SrSnN (space group P4/nmm); r²SCAN; resistivity × MFP, worst axis 175 ×10⁻¹⁶ Ω m²
SbO2H5Cl6 (space group C2/c); r²SCAN+rVV10; shear modulus 6.0 GPa; Young's modulus E 15.6 GPa; transverse contraction ratio 0.30; theoretical density 2.57 g/cm3; B 13.2 GPa; universal anisotropy factor AU 1.2
Ca2PdO4 (space group Pbam), 300 K; r²SCAN; median vg of heat-carrying phonons along the κ_max direction 3.2 km s⁻¹; median lifetime of heat-carrying phonons along the direction of highest thermal conductivity 7.1 ps
YSc2N3 (space group P-3m1); r²SCAN; magnetic moment 0.00 μB per atom
wurtzite GaN (space group P63mc), Li on Ga's site; DD-RSH-CAM; (1-/2-) level relative to the valence band maximum 1.69 eV; (1-/2-) level's depth below the conduction band minimum 1.94 eV
non-crystalline Si4N2O5, Ti dopant on a Si site, mean of the individual site values; HSE06 (remark: this method failed its lab check in oxides; a learned potential made the glass; HSE06 spreads holes too much in silica); (0/1-) level relative to the valence band maximum 3.63 eV; (0/1-) level's depth below the conduction band minimum 1.83 eV; (1-/2-) level relative to the valence band maximum 5.03 eV; (1-/2-) level's depth below the conduction band minimum 0.42 eV
Ti6NbIr5 (space group Immm); r²SCAN; number of 3d electrons per titanium atom in filled states 2.8; occupied Ti 3d band center relative to the Fermi level -2.86 eV; number of 4d electrons per niobium atom in filled states 4.7; occupied Nb 4d band center relative to the Fermi level -1.98 eV; number of 5d electrons per iridium atom in filled states 8.0; occupied Ir 5d band center relative to the Fermi level -3.88 eV
ZnMn2SnO6 (space group R3); r²SCAN+U; Mn–O nearest-neighbor distance 1.94 Å; Sn–O nearest-neighbor distance 2.03 Å; Zn–O nearest-neighbor distance 2.03 Å
Ag2SnTe3 (space group Cmc2_1); r²SCAN+rVV10; Sn–Te nearest-neighbor distance 2.73 Å; Ag–Te nearest-neighbor distance 2.76 Å
La3CoSi3 (space group P-1); r²SCAN; cell volume per atom 23.2 Å³/atom
SrAg2SnS3Se (space group P2_1); GW (G0W0 from r²SCAN); calculated electronic band gap 1.11 eV
Sr2AuBi2 (space group C2/m); r²SCAN+rVV10; resistivity × MFP, worst axis 207 ×10⁻¹⁶ Ω m²